Calculated properties

## CaYCuTe2S (#63), copper interstitial migration, ion charge: 1, path: the easiest
HSE06 on a learned potential's paths results
migration barrier E_m: 0.22 eV

## La2Zn2Sn (#127)
DFT (r2SCAN) results
mean Bader atomic volume of lanthanum: 25.2 Å³
mean Bader atomic volume of zinc: 21.7 Å³
mean Bader atomic volume of tin: 34.3 Å³

## Sc2Zr3TaN6 (#12)
DFT (r2SCAN) results
electric field gradient V_zz at Sc: -0.41 ×10²¹ V/m²
EFG asymmetry parameter η at the Sc site: 0.63
Sc quadrupolar coupling constant C_Q (absolute value): 2.17 MHz
position of the highest-frequency peak in the scandium NQR spectrum: 0.445 MHz
electric field gradient V_zz at Ta: 4.71 ×10²¹ V/m²
EFG asymmetry parameter η at the Ta site: 0.46

## TaMnFeGe (#216)
DFT (r2SCAN) results
electron DOS effective mass: 1.1 m0
N_c at room temperature: 2.9e+19 per cm³
gap to the next-higher conduction band: 0.10 eV
m_h: 0.66 m0
valence-band density-of-states effective mass: 1.3 m0
effective density of states for holes at room temperature: 3.8e+19 per cm³

## 1L-Mo0.25W0.75S2/1L-ZrS2
r2SCAN+rVV10 results
interlayer binding energy: 15.84 meV/Å^2
interfacial distance: 3.299 Å
interface dipole potential step: -0.072 eV

## YIn3S6 (P21/m), interstitial S
r2SCAN with HSE06 band edges results
(2+/0) transition level above the valence band: 0.86 eV
(2+/0) transition level below the conduction band: 1.12 eV

## Rb2CdZnP2 (#187)
hybrid DFT (HSE06) results
calculated lowest direct bandgap: 0.91 eV
calculated E_g (with SOC): 0.89 eV

## H3CdSI3 (P1), sheet, 4 layers
rVV10 results
energy of cleavage: 0.25 J/m^2

## Ga2RhC4O4Cl7 (#2)
r2SCAN+rVV10 results
formation energy per atom: -1.01 eV per atom

## α-platinum(IV) oxide (#186), vacant oxygen site (Va(O)), 2a position with (x, y, z) = (0, 0, 0.11)
r2SCAN+rVV10 with HSE06 band edges results
spectral width of the emission at room temperature (h⁺ capture, initial q = -1): 0.30 eV

## Cu2CdSiS4 (Pc)
DFT-PBEsol results
lowest ω_opt(Γ) (< 0 if imaginary): 53.36 1/cm

## GaGeSe3 (#162), T/K = 300
r2SCAN+rVV10 results
median speed of heat-carrying phonons along the highest-κ direction: 2.2 km s⁻¹
median relaxation time of heat-carrying phonons along the highest-κ direction: 7.6 ps

## Pt2GaGe (Pmmn)
DFT (r2SCAN) results
partial DOS of Pt 5d states at E_F per eV and Pt atom: 0.21
partial DOS of Ga 4s states at E_F per eV and Ga atom: 0.061
partial DOS of Ga 4p states at E_F per eV and Ga atom: 0.30
partial DOS of Ge 4s states at E_F per eV and Ge atom: 0.064
partial DOS of Ge 4p states at E_F per eV and Ge atom: 0.38

## Tb5NiPb3 (P63/mcm)
DFT (r2SCAN) results
formation energy per atom: -0.68 eV per atom

## YTe2Se (#63)
r2SCAN+rVV10 results
bare Drude plasma energy: 6.58 eV
minimum unscreened plasma energy over polarizations: 0.36 eV
energy of the lowest-lying plasmon: 16.86 eV
LSPR quality factor −ε′/ε″ (λ = 633 nm): 1.9
total solar absorptance of an opaque surface: 39 %

## Gd2HgO4 (#12)
DFT (r2SCAN) results
net spin moment: 0.00 μ_B/atom